formula & method & remark & W_sep [J/m^2] \\
\hline
P4/mmm TiAlN2(001) [rock salt (100)] on R-3m Ca2PI(10-14) & r²SCAN+rVV10 & this method failed a lab check: work of separation & 0.89 \\